r²SCAN predicts that Pt$_{3}$Bi$_{2}$S$_{2}$ in I2$_{1}$3, no. 199 has a distance to the convex hull of 51 meV atom⁻¹, a cohesion energy of 4.31 eV per atom, a DOS(E$_{F}$) of 0.19 per eV per atom, a γ$_{band}$ of 3.15 mJ/(mol K²), a crystallographic density D$_{x}$ of 11.56 g/cm3 and a formation enthalpy with spin-orbit coupling of -0.305 eV per atom.

r²SCAN gives Ti$_{8}$In$_{4}$CN$_{3}$ in P$\bar{3}$m1, no. 164 a distance to the convex hull of 0.0 meV atom⁻¹, a cohesion energy of 5.42 eV per atom, a DOS(E$_{F}$) of 0.54 per eV per atom, a γ$_{band}$ of 20.3 mJ/(mol K²) and a crystallographic density D$_{x}$ of 6.41 g/cm3.

r²SCAN gives La8Rh5Au in I-4 a distance to the convex hull of 0.0 meV atom⁻¹, a cohesion energy of 5.19 eV per atom, a DOS(E$_{F}$) of 0.25 per eV per atom, a γ$_{band}$ of 8.3 mJ/(mol K²), a crystallographic density D$_{x}$ of 8.13 g/cm3 and a formation enthalpy with spin-orbit coupling of -0.753 eV per atom.

Measurements on unstrained Mn (cubic) find a Sommerfeld coefficient of 14 mJ/(mol K²). PBEsol+DMFT predicts that Mn (manganese) in R$\bar{3}$m, no. 166 (-1% (0001) biaxial strain) has a Sommerfeld coefficient γ of 5.139 mJ/(mol K²).

PBEsol+DMFT predicts that ZrNbCr$_{2}$Ge$_{2}$ in P4mm, no. 99 has a Sommerfeld coefficient γ of 44.112 mJ/(mol K²).

r²SCAN gives LaRh$_{3}$Sb$_{2}$ in C2/m, no. 12 a distance to the convex hull of 0.0 meV atom⁻¹, a cohesion energy of 5.05 eV per atom, a DOS(E$_{F}$) of 0.31 per eV per atom, a γ$_{band}$ of 4.44 mJ/(mol K²), a crystallographic density D$_{x}$ of 9.52 g/cm3 and a formation enthalpy with spin-orbit coupling of -0.817 eV per atom.

r²SCAN gives Mg3CdO4 in Pmmm an isochoric molar heat capacity at 50 K of 13.6 J/(mol K), an isochoric molar heat capacity at 100 K of 56.0 J/(mol K), an isochoric molar heat capacity at 200 K of 125.6 J/(mol K), an isochoric molar heat capacity at 298 K of 158.4 J/(mol K), an isochoric molar heat capacity at 600 K of 188.0 J/(mol K) and an isochoric molar heat capacity at 1000 K of 195.2 J/(mol K).

r²SCAN gives apatite-type Ba$_{5}$Os$_{3}$O$_{15}$Cl a phonon entropy S$_{ph}$(50 K) of 86 J/(mol K), a phonon entropy S$_{ph}$(100 K) of 233 J/(mol K), a phonon entropy S$_{ph}$(200 K) of 468 J/(mol K), a phonon entropy S$_{ph}$(298 K) of 641 J/(mol K), a phonon entropy S$_{ph}$(600 K) of 1006 J/(mol K) and a phonon entropy S$_{ph}$(1000 K) of 1296 J/(mol K).